With r2SCAN meta-GGA, we obtain for URh2O6 (space group P42/mnm) a unit cell volume (18 atoms) of 212.6 Å³.
Calculations on Ta$_{2}$MgO$_{4}$ (space group Pnnm) with HSE06 hybrid DFT yield a unit cell volume of 154.8 Å³ and a number of formula units Z of 2.
Calculations on RhAl3 (space group Pm-3m) with optB88-vdW yield a unit cell volume of 59.33 Å³ and a number of atoms in the cell of 4.
With GGA-PBEsol, we obtain for KRbSe2O8F2 (space group P1) a unit cell volume of 236.2 Å³ and a number of formula units Z of 1.
With r2SCAN meta-GGA, we obtain for Cu$_{2}$Ca$_{3}$Li$_{3}$P$_{2}$ (space group R3m) a volume of the unit cell (hexagonal axes, Z = 3) of 583.8 Å³ and a volume per atom of 19.46 Å³.
With DFT-LDA, we obtain for 3R-MoS2 (space group R3m) a volume of the conventional unit cell (hexagonal axes) of 151.5 Å³ and a number of formula units Z of 3.
Calculations on ZnP2Te (space group R3m) with rev-vdW-DF2 yield a unit-cell volume (hexagonal axes) of 265.2 Å³ and a number of atoms in the cell of 12.
Calculations on Cd$_{2}$Cu$_{2}$Ba$_{2}$S$_{5}$ (space group C2/m) with r2SCAN+rVV10 yield a conventional cell volume (22 atoms) of 498.3 Å³.
Calculations on MnP-type FeP with PET-OMat-S (machine-learned potential) yield a unit cell volume (8 atoms) of 90.58 Å³ and a volume per atom of 11.32 Å³.
With GGA-PBEsol, we obtain for KLiTe (space group P4/nmm) a unit cell volume (6 atoms) of 173.4 Å³ and a volume per atom of 28.91 Å³.
With r2SCAN meta-GGA, we obtain for ordered TiSn$_{0.5}$Ge$_{0.5}$O$_{4}$ (space group Cmmm) a unit cell volume of 254.4 Å³ and a number of atoms in the cell of 24.
With vdW-DF-cx, we obtain for LaAu$_{3}$ (space group Fm$\bar{3}$m) a conventional cell volume of 347.0 Å³ and a number of formula units Z of 4.
Calculations on alpha-Ge$_{3}$N$_{4}$ with PET-OMat-S (machine-learned potential) yield a conventional cell volume of 357.6 Å³ and a number of atoms in the cell of 28.
With MACE-MPA-0 (machine-learned potential), we obtain for Zr3Ti3GaBiSb (space group P-6, No. 174) a volume of the conventional unit cell (9 atoms) of 183.0 Å³.
Calculations on Pb2Ge7Te9 (space group P31m) with r2SCAN+rVV10 yield a cell volume of 520.0 Å³ and a number of formula units Z of 1.
Calculations on TaNbVSi6 (space group P2) with GGA-PBEsol yield a unit-cell volume of 123.9 Å³, a number of atoms in the cell of 9 and a volume per atom of 13.77 Å³.